ZnTi6N4 (#63) was studied in r2SCAN meta-GGA, where its bulk modulus equals 215 GPa.